Calculated properties

Ba<sub>3</sub>Lu<sub>2</sub>MoO<sub>9</sub> in P-3m1 / DFT-r2SCAN / electrons per atom (filled shells, Ba 5p) 5.9 / band centre from the valence band top (filled shells, Ba 5p) -11.27 eV / electrons per atom (filled shells, Lu 5d) 1.4 / band centre from the valence band top (filled shells, Lu 5d) -2.64 eV / electrons per atom (filled shells, Lu 4f) 14 / band centre from the valence band top (filled shells, Lu 4f) -1.48 eV
CaCuMnTe3 in P21/m / r2SCAN+rVV10 / electrons per atom (filled shells, Te 5p) 4.9 / band centre from the Fermi level (filled shells, Te 5p) -2.75 eV